Q: What does r²SCAN+rVV10 give for BiSb3Te6 [R3m, #160]?
A: The cell volume V (hexagonal axes) is 1009 Å³ and the number of formula units Z is 3.